crystal & space group & method & result \\
\hline
Al₄As₄SeZn & R3m & MACE-MPA-0+D3(BJ) (machine-learned potential) & volume of the unit cell (hexagonal axes, 30 atoms) 681.9 Å³ \\
rubidium hexafluorohafnate (Rb₂HfF₆) & P3̄m1 & PBEsol & unit-cell volume 154.5 Å³; number of formula units Z 1 \\
LiPd2Cu5 & Pbam & r2SCAN & volume of the conventional unit cell 197.9 Å³; number of formula units Z 2 \\
Br₂CoF₂Tl₂ & C2/m & r2SCAN+U+rVV10 & unit cell volume 321.2 Å³; number of formula units Z 2 \\
Cl₂NbS₂ & P1̄ & r2SCAN+rVV10 & unit cell volume (10 atoms) 220.3 Å³ \\
cubic strontium disilicide & - & WC & volume of the conventional unit cell (Z = 4) 275.4 Å³ \\
K₄NbO₁₂Ta₃ & Im3̄m & r2SCAN & cell volume V 508.8 Å³; number of formula units Z 2 \\
BePt₂Sc₆ & P6̄2m & r2SCAN & unit cell volume 182.4 Å³; number of formula units Z 1 \\